First-principles data

HSE06 predicts that a neutral In vacancy defect (12-fold site) in BaPt4In6 (space group P-6m2, #187) (33-atom supercell, referenced to the pure elements) (remark: doubtful: it includes the strain energy of another functional's geometry) has a formation energy of 1.82 eV.
OFR2 gives a Na-for-Zr substitution in ordered Hf0.5Zr0.5As0.5P0.5 (space group P63mc, #186) (sublattice concentration 1/8) a density of states within about 0.4 eV of the Fermi level of 0.342 states/eV per atom.